DFT results

Crystal & Symmetry & System & Theory & Result & experiment \\
\hline
aluminum titanate (Al2TiO5) & Pnma & - & r2SCAN, harmonic & DFT (r2SCAN) vibrational entropy at T = 298 K 105.6 J/(mol K); highest optical phonon frequency at the Gamma point calculated with r2SCAN without LO/TO splitting 977 cm^-1; phonon ω$_{min}$ (r2SCAN, negative if imaginary, else 0) 0 cm^-1; r2SCAN frequency of the lowest optical mode at Γ (negative values denote imaginary frequencies) 115 cm^-1; mode-averaged phonon frequency ω$_{avg}$ from the r2SCAN meta-GGA 453 cm^-1; zero-point energy (r2SCAN) 84.3 meV atom⁻¹ & Al2TiO5 (Cmcm): standard entropy = 109.62 J/(mol K) (298 K) \\
Ta3Nb3W4Mo4 & Amm2 & Amm2 order with 67% unlike pairs & PBEsol+DMFT & coefficient of the T-linear term in the electronic heat capacity 18.86 mJ/(mol K²) & - \\
YZn$_{2}$ & Imma & - & PET-MAD corrected by r2SCAN, by thermodynamic integration & T$_{m}$ (DFT-corrected potential) 1437 K; heat of fusion by a potential corrected by DFT 57.3 kJ/mol; solid-to-liquid volume change predicted by a DFT-corrected ML potential 4.4 % & - \\
C36 TaZn$_{2}$ & P6$_{3}$/mmc & - & DFT-r2SCAN & formation energy relative to the convex hull 0.0 meV atom⁻¹; cohesive energy of the solid 3.79 eV atom⁻¹; density of states at the Fermi level 0.30 per eV per atom; bare Sommerfeld coefficient 2.10 mJ/(mol K²); density 11.86 g/cm3; formation energy per atom including spin-orbit coupling -0.160 eV atom⁻¹ & - \\